Simulation summary

Q: What does SCAN+rVV10 give for the (001) surface of RbBeF3 (P212121) (12.5 Å film)?
A: The surface electron affinity (EA) is 0.49 eV.

Q: What does hybrid DFT (HSE06) give for an A-type Dy2O3(01-11) slab (outermost layer O, subsurface Dy, from the bulk band edges) (remark: 4f levels left out)?
A: The surface electron affinity (EA) is 0.64 eV.

Q: What does DFT (r2SCAN) give for a Li3AuS2(011) slab (#72) (outermost layer half a plane of Li, subsurface S, from the bulk band edges)?
A: The surface electron affinity (EA) is 2.84 eV.

Task: estimate the DFT (PBEsol) result for the (110) surface of CdSiP2 (I-42d) (6.0 Å film).
Answer: surface electron affinity (EA) 4.82 eV